{"formula": "P212121 BaGeO3(001) on I-42m Cu2ZnSiTe4(001)", "xc": "r2SCAN+rVV10", "ideal work of separation (W_sep) [J/m²]": 0.604, "d_min (film–substrate) [Å]": 1.96, "interface dipole potential [eV]": -1.39}